Computed values

At the r2SCAN+rVV10 level, tetragonal copper dibromide (space group I-42d) shows a cell volume V of 322.7 Å³ and a number of formula units Z of 4.